Compound, Symmetry, Method, Result
Ag(AsF₆)F, "Pnma, orthorhombic", r²SCAN, mean Bader basin volume (Ag) 14.8 Å³; mean Bader basin volume (As) 5.0 Å³; mean Bader basin volume (F) 14.9 Å³
Zr-Ni-Ga compound ZrNi₄Ga, "F4̄3m, cubic", r²SCAN, mean Bader basin volume (Zr) 12.8 Å³; mean Bader basin volume (Ni) 12.3 Å³; mean Bader basin volume (Ga) 14.2 Å³